We ran r2SCAN meta-GGA on orthorhombic AlTh (space group Cmcm) and found that its net spin moment is 0.00 μB/atom. We ran r2SCAN meta-GGA on cubic P6Rh7Sr4 (space group Im-3m) and found that its second-order elastic constant C11 is 140 GPa, its second-order elastic constant C12 is 73.5 GPa and its second-order elastic constant C44 is 77.4 GPa. We ran r2SCAN meta-GGA on tetragonal La2MgZr (space group P4/mmm) and found that its real part ε1 of the complex permittivity for 633 nm light is -16 and its imaginary relative permittivity (2nk) at 633 nm is 21. We ran HSE06 hybrid DFT on a (110)-oriented tetragonal BCu2InSe4 surface (space group I-4) (outermost layer Se, subsurface CuB, from the bulk band edges) and found that its surface IP is 5.82 eV. When orthorhombic As4In2Sr3 (space group Pnnm) is calculated with r2SCAN+rVV10, the ⟨q_Bader⟩(Sr) is 1.43 e, the ⟨q_Bader⟩(In) is 0.67 e and the ⟨q_Bader⟩(As) is -1.41 e. We ran HSE06+SOC on an In0.5Al0.5As0.5Sb0.5/gallium antimonide heterostructure, coherently strained to (001)-oriented GaSb and found that its conduction band offset of GaSb with respect to In0.5Al0.5As0.5Sb0.5 is 0.057 eV, its valence band offset of In0.5Al0.5As0.5Sb0.5 with respect to GaSb is -0.501 eV, its calculated bandgap of In0.5Al0.5As0.5Sb0.5 is 1.034 eV and its calculated bandgap of GaSb is 0.589 eV. We ran GGA-PBEsol on Ba4SrMgN2Bi2 (space group Cmmm) and found that its lowest ω_opt(Γ) (< 0 if imaginary) is 20.18 1/cm. We ran r2SCAN meta-GGA on the (10-1) surface of Ti5Os (space group C2/m) and found that its work function Φ is 3.35 eV. We ran HSE06 hybrid DFT on the (11-20) surface of MoRuGe (space group P-6m2) (6.3 Å film) (remark: doubtful: it includes the strain energy of another functional's geometry) and found that its surface energy σ is 2.44 J m⁻². When tetragonal AlO6Sr2W (space group I4/mmm) is calculated with r2SCAN+U and HSE06, the wavenumber of the highest-lying longitudinal polar phonon is 831 1/cm. When PdPtCuGe (space group F-43m) is calculated with r2SCAN meta-GGA, the V/N is 14.0 A^3/atom. We ran r2SCAN meta-GGA on orthorhombic Ba2CdP2 (space group Cmc21) and found that its V/N is 30.8 A^3/atom. When tetragonal As2CuSr (space group P4/nmm) is calculated with r2SCAN meta-GGA, the real part ε1 of the complex permittivity for 633 nm light is -3.2 and the imaginary relative permittivity (2nk) at 633 nm is 2.0. We ran r2SCAN meta-GGA on NbO(PO4) (space group P4/n) (at 300 K) and found that its median free path of the heat carriers is 26 nm, its median group velocity of heat-carrying phonons is 3.5 km/s and its median phonon lifetime (heat-carrying modes) is 7.3 ps. We ran r2SCAN+rVV10 on tetragonal Bi4Hf5 (space group I4/m) and found that its magnetic polarization J is 0.097 T and its spin polarization of the density of states at the Fermi level is -16 %. We ran r2SCAN+U on a (110)-oriented orthorhombic FeO8SbSr4 surface (space group Cmmm) (outermost layer a half layer of Fe, subsurface Sr) and found that its on-site magnetic moment μ of the outermost Fe atoms is 3.45 μB. When triclinic C2F6Hg2O6S2 (space group P-1) (6 GPa) is calculated with HSE06+D3(BJ), the calculated bandgap energy is 4.75 eV. When monoclinic CaPt4Y3 (space group Pm) is calculated with r2SCAN meta-GGA, the second-order elastic constant C46 is 0.2 GPa. When triclinic In2Se3TeZn (space group P1) is calculated with r2SCAN+rVV10, the second-order elastic constant C44 is 26.7 GPa, the second-order elastic constant C55 is 26.5 GPa, the second-order elastic constant C66 is 30.1 GPa, the second-order elastic constant C14 is 0.3 GPa, the second-order elastic constant C15 is -3.8 GPa and the second-order elastic constant C16 is 3.7 GPa. We ran r2SCAN meta-GGA on cubic Eu3O12Sb5 (space group I-43m) and found that its G is 42.7 GPa, its Young's modulus is 105 GPa, its Poisson's ratio (μ) is 0.23, its calculated density is 6.43 g/cc, its hydrostatic bulk modulus is 64.8 GPa and its universal anisotropic index is 0.06. When valence-band holes in 2H-S2W is calculated with PBEsol on HSE06 bands, the carrier drift mobility in the a direction at 300 K is 820 cm²/(V s) and the drift mobility μc along c at T = 300 K is 430 cm²/(V s). When YGaSi2 (space group P4/mmm) is calculated with SevenNet-0 (machine-learned potential) (remark: doubtful: it relaxed to a cell whose proportions differ from the given one's by over 8%), the elastic constant C44 is 42.43 GPa, the max. Γ phonon freq. (computed cell) is 239.3 1/cm, the Poisson's ratio νH in the Hill approximation is 0.400, the isotropic aggregate VP is 4.940 km/s, the polycrystalline transverse sound velocity is 2.015 km/s and the ΘD (elastic) is 256.5 K. When HfIr4Zn2Ga (space group P4/mmm) is calculated with r2SCAN meta-GGA (remark: metallic, and in good metals electrons carry most of the heat), the B/G is 2.30, the longitudinal elastic wave velocity (vl) is 4.77 km/s, the transverse elastic wave velocity vt is 2.50 km/s, the average sound velocity is 2.80 km/s, the Debye temperature is 342 K and the amorphous limit of the lattice thermal conductivity is 0.91 W/m·K. When LiZr2N2Cl2 (space group R-3m) is calculated with rev-vdW-DF2, the formation energy is -1.82 eV/atom.